Simulation summary

compound & symmetry & method & result \\
\hline
Cu₃Au₃Sb₂ & Pmm2 & PET-OMat-S (machine-learned potential) & unit cell volume (Z = 1) 144.8 Å³ \\
Ru₃Nb & Pmm2 & SevenNet-0 (machine-learned potential) & unit cell volume (4 atoms) 59.79 Å³ \\